Simulation summary

* MgAg2Al in P4/mmm: DFT-r2SCAN ΔH_f -0.1 eV/atom
* Cu1 Li1 P6 Si4 in No. 8: r²SCAN+rVV10 ΔH_f -0.3 eV/atom
* Sr2NdRuO6 in Pc: DFT-r2SCAN ΔH_f -2.6 eV/atom
* Sr3Pd2Cu4 in C2/m: DFT-r2SCAN ΔH_f -0.3 eV/atom
* La1 Zr8 in No. 139: PET-OMAD-S (machine-learned potential) ΔH_f 0.1 eV/atom
* Mg3 Pd1 Sc4 in No. 123: DFT-r2SCAN ΔH_f -0.3 eV/atom
* Ca4ZrO6 in R-3c: DFT-r2SCAN ΔH_f -3.3 eV/atom
* Pt2 Zn1 Zr1 in No. 123: DFT-HSE06 ΔH_f -0.8 eV/atom
* titanium monohydride in No. 225: DFT-r2SCAN ΔH_f -0.4 eV/atom
* α-ThC2 in C2/c: revTPSS ΔH_f -0.4 eV/atom [experiment: formation enthalpy -117.2 kJ/mol, or -0.4049 eV/atom (monoclinic, 298 K)]
* VS in Pnma: RPA@PBEsol (remark: doubtful: it includes the strain energy of another functional's geometry) ΔH_f -1.1 eV/atom [experiment: VS (B8, P63/mmc): formation enthalpy -188 kJ/mol (298 K)]
* Heusler Ru2MnSi: revTPSS ΔH_f -0.6 eV/atom
* TaSbO4 in P-1: DFT-r2SCAN ΔH_f -2.4 eV/atom
* Mo5 V6 W1 in No. 71: DFT-r2SCAN ΔH_f -0.1 eV/atom
* As3 Ca3 Ni2 in No. 63: DFT-r2SCAN ΔH_f -1.0 eV/atom
* Hf1 N1 O2 Sc1 in No. 24: MACE-MPA-0 (machine-learned potential) ΔH_f -2.8 eV/atom
* As4 Ba10 O3 in No. 139: r²SCAN+rVV10 ΔH_f -1.8 eV/atom
* Au6 In1 Sc8 Sn1 in No. 12: rMS-RPBEl (remark: doubtful: it includes the strain energy of another functional's geometry) ΔH_f -0.8 eV/atom
* Hf1 Pd2 in No. 191: RPA@r²SCAN ΔH_f -0.5 eV/atom
* Cs1 O6 Ru3 in No. 11: DFT-r2SCAN ΔH_f -1.2 eV/atom
* Ti4Bi2Sb5As in Amm2: BEEF-vdW ΔH_f -0.3 eV/atom
* Mo3 Sc4 in No. 67: DFT-r2SCAN ΔH_f 0.1 eV/atom
* Ba1 Hg1 Se2 in No. 26: PBE0 ΔH_f -1.4 eV/atom
* Al4 Nb1 Zr1 in No. 216: RPA@r²SCAN ΔH_f -0.4 eV/atom
* C3 Mo2 U2 in No. 12: DFT-r2SCAN ΔH_f -0.3 eV/atom
* La2 Rh4 Zn3 in No. 64: DFT-r2SCAN ΔH_f -0.6 eV/atom
* GdV6Sn6 in P6/mmm: DFT-r2SCAN ΔH_f -0.3 eV/atom
* Co3 Ir1 Ni1 in No. 44: SOGGA (remark: doubtful: it includes the strain energy of another functional's geometry) ΔH_f 0.0 eV/atom
* AgCo(SeO3)2 in R3: r²SCAN+U ΔH_f -0.8 eV/atom
* Ge3 Hf3 Ni2 in No. 63: DFT-r2SCAN ΔH_f -0.7 eV/atom
* Ir7 Nb1 in No. 225: OFR2 ΔH_f -0.3 eV/atom
* Ca3 O8 Zn5 in No. 156: DFT-r2SCAN ΔH_f -2.1 eV/atom